DFT results

Within r2SCAN, W$_{2}$CuHoO$_{8}$ (space group P2/c, no. 13) is found to have a bulk modulus of 102 GPa.

NbS$_{2}$IBr (space group P$\bar{1}$, no. 2) was studied in rVV10 (remark: without LO-TO splitting), where its top optical phonon equals 549 cm-1.

Within r2SCAN, HfTi2NiPd3As4 (space group Pm) is found to have an elastic constant (C44) of 62.0 GPa, an elastic constant (C55) of 59.0 GPa, an elastic constant (C66) of 66.9 GPa, an elastic constant (C15) of -2.8 GPa, an elastic constant (C25) of 2.2 GPa and an elastic constant (C35) of -7.2 GPa.

Within r²SCAN+rVV10, TiAgNaCl$_{6}$ (space group P312, no. 149) is found to have a nearest neighbours (Ti–Cl) of 2.36 Å, a nearest neighbours (Ag–Cl) of 2.70 Å and a nearest neighbours (Na–Cl) of 2.80 Å.

Within r²SCAN+rVV10, C10H7Cu3I2N2S (space group C2/m) is found to have a gap slope with pressure of -88.3 meV/GPa, a computed gap slope with log volume of 1.43 eV, a computed least direct gap slope with log volume of 1.18 eV and a hydrostatic bulk modulus of 16.1 GPa.

Within r²SCAN+rVV10, C$_{22}$H$_{18}$CuLu$_{2}$N$_{2}$O$_{18}$ (space group P$\bar{1}$, no. 2) is found to have a bulk over shear modulus of 2.04, a longitudinal sound speed of 3.66 km/s, a transverse sound speed of 1.99 km/s, a mean sound speed of 2.22 km/s, a Debye temperature of 308 K and a minimum lattice thermal conductivity of 0.92 W/(m K).

PaFe$_{2}$O$_{4}$ (space group C2/m, no. 12) was studied in r²SCAN+U, where its net moment equals 1.0 μB/atom.

NbIrSn (space group F-43m) was studied in HSE12s, where its computed band gap equals 1.3 eV.

Within r²SCAN+rVV10, a zinc(0001) coating on sinoite-structured disilicon dinitride oxide (010) is found to have a spacing of 2.12 Å.

Y$_{4}$N$_{2}$S$_{2}$Se (space group C2/m, no. 12) was studied in HSE06, where its computed smallest direct gap equals 2.357 eV.

Within r2SCAN, Pd$_{2}$Ni$_{12}$Ge$_{7}$ (space group P$\bar{6}$, no. 174) is found to have a states at the Fermi level of 0.33 per eV per atom.

B$_{2}$Al$_{4}$As$_{5}$P (space group P3m1, no. 156) was studied in r2SCAN, where its density equals 3.804 g/cm³, its mean distance to the nearest neighbour equals 2.246 Å, its lattice constant a equals 3.770 Å, its lattice constant c equals 18.98 Å and its mean distance from the B site to its 4 nearest neighbours equals 2.221 Å.

Within r2SCAN, Co$_{5}$NbSc$_{4}$ (space group P4/mmm, no. 123) is found to have a net moment of 0.3 μB/atom.

Nb2Sn3S7Se3 (space group Cm) was studied in r2SCAN (remark: doubtful: it includes the strain energy of another functional's geometry), where its energy of formation equals -0.7 eV/atom.

Within r²SCAN and r²SCAN+rVV10, BaP (space group P$\bar{6}$2m, no. 189) (remark: signs depend on the cell's orientation) is found to have an electrons' part of the Pockels coefficient (r11) of 0.07 pm/V.

Within PBEsol, InGa2Zn (space group P4/mmm) is found to have a density of states within about 0.2 eV of the Fermi level of 0.398 states/eV per atom, an elastic constant C11 of 59.61 GPa, an elastic constant C12 of 48.39 GPa, an elastic constant C13 of 59.06 GPa, an elastic constant C33 of 50.83 GPa and an elastic constant C44 of 11.70 GPa.

AlPO4 (space group P-1) was studied in r2SCAN, where its shear modulus equals 34 GPa and its Young's modulus equals 76 GPa. Experimentally, AlPO4 (berlinite, P3121) has a shear modulus of 33 GPa (single crystal, 298 K, isotropic average).

a L12 Zn$_{3}$Ti(100) slab (terminated by 2 Zn over TiZn and, on the other side, terminated by TiZn over 2 Zn) was studied in r2SCAN, where its mean surface energy equals 1.60 J/m² and its mean tensile surface stress averaged over directions equals 0.6 N/m.

P42/nmc ZrO2(001) on I41/a ZrGeO4(001) was studied in r²SCAN+rVV10, where its work of separation equals 2.90 J/m², its shortest distance across equals 2.15 Å and its interface dipole equals 0.402 eV.

Hole transport in TiAl$_{2}$CaO$_{6}$ (space group C2/c, no. 15) was studied in HSE06 with spin–orbit coupling (remark: The holes are so heavy that they may hop rather than move in bands, which the calculation assumes), where its Seebeck coefficient at 300 K (doping 1e+18 per cm³) equals 745 μV/K, its Seebeck coefficient at 300 K (doping 1e+19 per cm³) equals 547 μV/K, its Seebeck coefficient at 300 K (doping 1e+20 per cm³) equals 349 μV/K and its Seebeck coefficient at 300 K (doping 1e+21 per cm³) equals 154 μV/K.

SmMgGa (space group P-62m) was studied in r²SCAN with spin–orbit coupling (remark: The undoped crystal's own electrons and holes change the coefficient by 10 μV/K or more up to 10²⁰ per cm³ at 300 K, up to 10²¹ at 600 K and up to 10²¹ at 900 K, and the second set's often at heavier doping and lower temperature too. Those values, of which some even have their sign reversed, hang on the overlap, and on giving electrons and holes the same relaxation time. r2SCAN can close a real gap. In the DFT code and without spin-orbit coupling, HSE06 gives these bands no gap), where its undoped Seebeck coefficient (300 K) equals -26 μV/K, its undoped Seebeck coefficient (600 K) equals -37 μV/K and its undoped Seebeck coefficient (900 K) equals -35 μV/K.

Within r2SCAN, Cu$_{3}$AsSe$_{3}$S (space group Cm, no. 8) (300 K) is found to have a frequency below which heat is carried in 100 nm grains (50%) of 44 cm-1 and a frequency below which heat is carried in 100 nm grains (90%) of 94 cm-1.

The Mg$_{Ga}$ defect in Ga$_{4}$BaO$_{7}$ (space group Pmn2$_{1}$, no. 31) (Wyckoff site 4b, x = 0.25, y = 0.19, z = 0.48) was studied in HSE06, where its transition level above valence band (+3/+2) equals 0.52 eV, its transition level below conduction band (+3/+2) equals 4.06 eV, its transition level above valence band (0/-1) equals 1.03 eV and its transition level below conduction band (0/-1) equals 3.56 eV.

Within r2SCAN, an Al$_{4}$Zn$_{2}$Na(001) slab (space group Cmmm, no. 65) is found to have a surface energy of 0.8 J/m2.

HfBaAs$_{2}$O$_{8}$ (space group P$\bar{3}$, no. 147) was studied in MACE-MPA-0+D3(BJ) (machine-learned potential), where its volume equals 16 Å³/atom.

Within vdW-DF-cx, Ag$_{4}$TiMg (space group Cmmm, no. 65) (-1.5% uniaxial strain parallel to [100]) is found to have a density of states within about 0.2 eV of the Fermi level of 0.480 states/eV per atom.

RuPd5 (space group C2/m) was studied in MACE-MPA-0 (machine-learned potential), where its bulk modulus equals 164 GPa.

PdNi$_{3}$Co$_{4}$ (space group P2/m, no. 10) was studied in r2SCAN, where its net moment equals 1.2 μB/atom.

a monoclinic Ag$_{2}$SiS$_{3}$(001)/cubic boron phosphide (100) heterostructure was studied in r²SCAN+rVV10 with HSE06 band edges, where its valence offset (film less substrate) equals -1.19 eV.

Within r2SCAN, Pd$_{6}$RhFe (space group Fm$\bar{3}$m, no. 225) is found to have a shear modulus of 75 GPa and a Young's modulus of 199 GPa.

Within r²SCAN shifted to the HSE06 gap, Sc$_{2}$Ba$_{3}$O$_{6}$ (space group I4/mmm, no. 139) is found to have a refractive index at long wavelengths of 1.95, an electronic permittivity of 3.82, a refractive index at 589 nm of 1.99, a birefringence at long wavelengths of 0.052, a birefringence at 589 nm of 0.057 and a Abbe number of 34.

Ag3BiO3 (space group I41) was studied in r2SCAN, where its gap slope with pressure equals 0.1 meV/GPa, its computed gap slope with log volume equals -0.01 eV, its computed least direct gap slope with log volume equals -0.25 eV and its hydrostatic bulk modulus equals 63.1 GPa.